Simulation summary

We ran r2SCAN + SOC on Hg3BeS4 (I-42m) (remark: The undoped crystal's own electrons and holes change the coefficient by 10 μV/K or more up to 10¹⁸ per cm³ at 900 K, and the second set's often at heavier doping and lower temperature too. Those values hang on the gap, and on giving electrons and holes the same relaxation time. r2SCAN usually makes a gap too narrow. HSE06 gives these bands a gap of 1.38 eV) and found that its undoped Seebeck coefficient with scattering by density of states (600 K) is -627 μV/K and its undoped Seebeck coefficient with scattering by density of states (900 K) is -399 μV/K. When ordered Hg0.5Cd0.5S (Pna21) is calculated with HSE06 + SOC, the undoped Seebeck coefficient with scattering by density of states (900 K) is -719 μV/K. When In5SnSb3Te (P1) is calculated with HSE06 + SOC, the undoped Seebeck coefficient with scattering by density of states (300 K) is -176 μV/K, the undoped Seebeck coefficient with scattering by density of states (600 K) is -87 μV/K and the undoped Seebeck coefficient with scattering by density of states (900 K) is -55 μV/K. When Sr3SnSe4 (Pmm2) is calculated with HSE06 + SOC, the undoped Seebeck coefficient with scattering by density of states (600 K) is -224 μV/K and the undoped Seebeck coefficient with scattering by density of states (900 K) is -198 μV/K.